{"formula": "PtBe2", "sg": "#139", "xc": "DFT-PBE", "calculated band-gap energy [eV]": 0.0}